First-principles data

When SnBa₂SiS₆ [C2] is calculated with MACE-MPA-0 (machine-learned potential), the G_VRH is 10.02 GPa, the VRH Young's modulus is 26.70 GPa, the maximum zone-centre phonon frequency ω_max of the modelled cell is 530.1 1/cm, the ν (Hill average) is 0.333, the polycrystalline longitudinal sound velocity is 3.327 km s⁻¹ and the isotropic aggregate VS is 1.666 km s⁻¹.
When SnCo₂Fe₂ [R3̄m] is calculated with GGA-PBEsol, the G_VRH is 69.78 GPa, the VRH Young's modulus is 185.7 GPa, the c11 is 319.1 GPa, the c12 is 131.4 GPa, the c13 is 111.1 GPa and the c33 is 298.9 GPa.
When Sc4RuCo [I422] is calculated with PET-OMat-S (machine-learned potential), the G_VRH is 20.94 GPa, the VRH Young's modulus is 58.14 GPa, the c11 is 125.7 GPa, the c12 is 82.06 GPa, the c13 is 52.25 GPa and the c33 is 153.5 GPa.
We ran PET-OMAD-S (machine-learned potential) on InAl3P3Sb [R3m] and found that its G_VRH is 31.59 GPa, its VRH Young's modulus is 82.08 GPa, its c11 is 113.8 GPa, its c12 is 47.53 GPa, its c13 is 39.93 GPa and its c33 is 130.4 GPa.
When Cu₈Ag [R3̄] is calculated with PET-MAD-S 1.6 (machine-learned potential), the G_VRH is 46.63 GPa, the VRH Young's modulus is 124.8 GPa, the c11 is 206.7 GPa, the c12 is 93.29 GPa, the c13 is 83.36 GPa and the c33 is 218.7 GPa.
When GaIn₃N₂As₂ [Cm] is calculated with SevenNet-l3i5 (machine-learned potential), the G_VRH is 23.68 GPa, the VRH Young's modulus is 63.90 GPa, the ν (Hill average) is 0.349, the theoretical Vickers hardness (Hv, empirical model) is 3.576 GPa, the polycrystalline longitudinal sound velocity is 4.113 km s⁻¹ and the isotropic aggregate VS is 1.979 km s⁻¹.
When Ca3SnS4 [P4/mmm] is calculated with LDA, the G_VRH is 40.21 GPa, the VRH Young's modulus is 100.2 GPa, the ν (Hill average) is 0.246, the polycrystalline longitudinal sound velocity is 5.914 km s⁻¹ and the isotropic aggregate VS is 3.430 km s⁻¹.
When In₆PAs₄Sb [P3m1] is calculated with GGA-PBEsol, the G_VRH is 24.55 GPa, the VRH Young's modulus is 63.97 GPa, the c11 is 88.29 GPa, the c12 is 41.17 GPa, the c13 is 30.30 GPa and the c33 is 106.7 GPa.
When Zr2Pt2GeSn [R3m] is calculated with PET-MAD-S 1.6 (machine-learned potential), the G_VRH is 53.01 GPa, the VRH Young's modulus is 140.5 GPa, the c11 is 209.7 GPa, the c12 is 99.20 GPa, the c13 is 92.72 GPa and the c33 is 217.6 GPa.
When V₂BeO₆ [C2] is calculated with MACE-MPA-0 (machine-learned potential) (remark: doubtful), the G_VRH is 34.56 GPa, the VRH Young's modulus is 93.27 GPa and the ν (Hill average) is 0.349.
We ran PET-OMAD-S (machine-learned potential) on SbIn₃S₆ [P2₁/m] and found that its G_VRH is 18.21 GPa, its VRH Young's modulus is 45.23 GPa, its maximum zone-centre phonon frequency ω_max of the modelled cell is 340.0 1/cm, its ν (Hill average) is 0.242, its polycrystalline longitudinal sound velocity is 3.335 km s⁻¹ and its isotropic aggregate VS is 1.946 km s⁻¹.
We ran PET-OMAD-S (machine-learned potential) on Ti₂VHfN₄ [I4/mmm] (remark: not the ground state) and found that its G_VRH is 148.2 GPa, its VRH Young's modulus is 374.3 GPa, its c11 is 563.8 GPa, its c12 is 119.6 GPa, its c13 is 104.7 GPa and its c33 is 584.3 GPa.
We ran PET-OMat-S (machine-learned potential) on NiCo₄Fe [P6/mmm] and found that its G_VRH is 62.54 GPa, its VRH Young's modulus is 168.4 GPa, its c11 is 315.8 GPa, its c12 is 147.9 GPa, its c13 is 91.87 GPa and its c33 is 352.9 GPa.
We ran GGA-PBEsol on Au₂ScYO₆ [P2/m] and found that its G_VRH is 42.66 GPa, its VRH Young's modulus is 116.2 GPa, its ν (Hill average) is 0.362, its polycrystalline longitudinal sound velocity is 5.082 km s⁻¹ and its isotropic aggregate VS is 2.361 km s⁻¹.
We ran SevenNet-0 (machine-learned potential) on SnSc₂Sb [R3̄m] (remark: doubtful: it relaxed to a cell whose proportions differ from the given one's by over 8%) and found that its G_VRH is 12.89 GPa, its VRH Young's modulus is 36.16 GPa, its c11 is 68.28 GPa, its c12 is 48.36 GPa, its c13 is 62.21 GPa and its c33 is 102.8 GPa.